Computed values

At the DFT-r2SCAN level, GeNb3P6O24 (space group R3, rhombohedral) shows an E_hull of 1 meV/atom, a cohesive energy Ec of 5.78 eV per atom and a D_calc of 3.28 g/cm^3.